Simulation summary

At the TM level, RbMoO3Cl in P21/m (on the lattice of RbUO3Cl) shows a theoretical smallest valence-to-conduction band gap at the same k-point of 1.460 eV.

At the r2SCAN meta-GGA level, titanium niobium carbide (Ti5NbC5) in #12 shows an average atomic basin volume of titanium from Bader analysis of 9.8 Å^3, an average atomic basin volume of niobium from Bader analysis of 10.5 Å^3 and an average atomic basin volume of carbon from Bader analysis of 12.9 Å^3.

According to r2SCAN meta-GGA, Y2Pt2Zn intermetallic in #71 has a g(E_F) of 0.56 per eV per atom.

According to r²SCAN+rVV10, SrCaPtAl in R3m has a CIELAB lightness of 79, a CIE a* of 5, a b* (CIELAB color) of 2 and a CIELAB chroma C* of 6.

According to r2SCAN meta-GGA, TbNiZn in P-62m has an optical absorption per unit volume of a small spherical particle in water between 400 and 700 nm of 16 μm²/μm³ and an optical absorption per unit volume of a small spherical particle in water between 700 and 1350 nm of 5.3 μm²/μm³.

At the HSE06 hybrid DFT level, the Au_{i} defect in non-crystalline O0.6667Si0.3333 (remark: this method missed its lab check; a learned potential made the glass; HSE06 spreads holes too much in silica; often inside a band) shows a standard deviation over sites of the vertical charge transition level above the VBM, charge +1 to +2 of 0.07 eV.

At the r²SCAN+rVV10 level, AlCl3H2 in #63 shows a heat of formation of -1.19 eV/atom.

According to r²SCAN+rVV10+SOC, C14H8Se2 in #14 (at 6 GPa) has a theoretical E_gap of 2.19 eV.

At the r2SCAN meta-GGA level, La4IrIn3 intermetallic in #123 shows a magnetization M of 0.02 μB per atom.

According to rVV10, ordered Mg0.25Hg0.75S0.5Se0.5 in #166 has a density of states N(E) averaged over approximately E_F ± 0.2 eV of 0.425 states/eV per atom.

At the r2SCAN meta-GGA level, ZrCo2Zn20 intermetallic in #227 shows a heat of formation of -0.16 eV/atom.

At the HSE06 hybrid DFT level, Hf vacancy in HfTiO4 in I-4m2 (remark: further charges may be stable; By its imaginary polar vibration the perfect crystal would distort at 0 K, and these numbers are for the undistorted form) shows a (2+/+) thermodynamic transition level above the valence band edge of 0.94 eV, a (2+/+) thermodynamic transition level below the conduction band edge of 2.82 eV, a (+/4-) thermodynamic transition level above the valence band edge of 1.37 eV and a (+/4-) thermodynamic transition level below the conduction band edge of 2.40 eV.

According to evGW@r²SCAN, Al4NP3 in #115 (on the lattice of Ga4NP3) has a theoretical smallest valence-to-conduction band gap at the same k-point of 2.237 eV.

At the r2SCAN meta-GGA level, AlC2SeTi4 in #187 shows a reflectance trough wavelength of 410 nm and a reflectance R(λ_dip) of 40 %.

At the HSE06 hybrid DFT level, lutetium gallium nitride (LuGaN2) in #33 shows a magnetization M of 0.00 μB per atom.

At the r²SCAN+rVV10 shifted to the HSE06 gap level, As2Ba6NP in #14 shows a n(589 nm) at 3° from the a axis of 3.45, a refractive index at 589 nm for light polarized nearly perpendicular to the ab plane of 3.51 and a n_b(589 nm) of 3.69.

According to r2SCAN meta-GGA, TaMnRhPt in Pmmm has a minimum manganese–platinum bond distance d_min of 2.71 Å and a minimum tantalum–rhodium bond distance d_min of 2.71 Å.

According to r2SCAN meta-GGA, CaPdP2O7 in Imma has an average volume per atom of 12.6 Å³/atom.

At the r2SCAN meta-GGA level, Ta_{Zr}–Ca_{Zr} in m-O2Zr shows a (-/2-) thermodynamic transition level above the valence band edge of 4.21 eV.

At the r2SCAN meta-GGA level, TaPdAl2 intermetallic in #123 shows a theoretical band gap with SOC of 0.00 eV.

According to HSE12s, LiTiPtGa in F-43m has a strong-absorption onset (α = 10 μm⁻¹) of 2.197 eV, a reflectance at 589 nm of 50.88 %, a refractive index n (λ = 589 nm) of 5.973, a k (589 nm) of 0.113, a refractive index n (λ = 193 nm) of 2.215 and a k (193 nm) of 2.709.

According to DFT (PBEsol), ordered Cs0.5K0.5MgSb0.25As0.75 in #107 (+1.5% biaxial strain in the (001) plane, other dimensions held) has a lowest q = 0 optical phonon frequency ν_opt (minus sign if imaginary) of 49.37 cm-1.

At the r²SCAN+rVV10 level, Rh2P (111) deposited on InSe (0001) (P-6m2) shows a shortest nearest-neighbour distance across the interface of 2.47 Å and an interface dipole Δ of 0.20 eV.

At the r2SCAN meta-GGA level, a (111) slab of copper chromium sulfide (CuCr2S4) in #227 (terminated by half a layer of Cr over Cu) shows an outward displacement of the outermost Cr atoms relative to the slab centre of -0.29 Å.

According to r2SCAN meta-GGA, ordered CaZr0.5Ti0.5N2 (10-1) in #10 (terminated by N over CaTi and, on the other side, terminated by N over CaZr) has a mean surface energy γ of 0.93 J m-2 and a mean surface stress (f_xx + f_yy)/2 (tension positive) of 2.1 N/m.

According to r²SCAN+U, K2NiF4-type CoLaO4Sr in #107 (at 300 K) has a cubic anharmonic force as a percentage of the harmonic force at classical thermal displacements of 15, a percentage contribution of four-phonon processes to the scattering of heat-carrying phonons of 5 and a percentage contribution of tunneling to thermal conductivity of 4.

According to r²SCAN+U shifted to the HSE06 gap, NaCrF4 in P21/c has a refractive index in the long-wavelength limit of 1.48, an electronic dielectric constant of 2.19, a refractive index n (λ = 589 nm) of 1.49, an optical anisotropy Δn in the long-wavelength limit of 0.030, a birefringence value (Δn) at λ = 589 nm of 0.031 and an Abbe no. of 62.

At the r²SCAN with HSE06 band edges level, the F_{Se} defect in CuGeSe7Y3 in #173 (site 6c at 0.11 0.26 0.45, in the growth that favours it most) shows an energy of formation for net charge +1 with the electron chemical potential at the VBM of 0.55 eV.

At the r2SCAN meta-GGA level, zirconium niobium nitride (ZrNb4N5) in #12 shows a density of states N(E) averaged over approximately E_F ± 0.2 eV of 0.375 states/eV per atom.

According to r²SCAN+rVV10, InGaAsP in I212121 has a heat of formation of -0.40 eV/atom.

According to MACE-MPA-0 (machine-learned potential), L12 Fe3Pt (+1.2% biaxial strain in the (110) plane) has an E_strained − E_unstrained of 3.191 meV per atom and a mean in-plane normal stress in the tension-positive convention of 3.249 GPa.

According to DFT (PBEsol), K2BaMo2O8 in R-3m (-1% uniaxial strain along [1-100]) has a lowest q = 0 optical phonon frequency ν_opt (minus sign if imaginary) of -39.84 cm-1, an orientationally averaged electronic relative permittivity ε_r,∞ of 3.137 and an orientationally averaged refractive index in the long-wavelength limit of 1.771.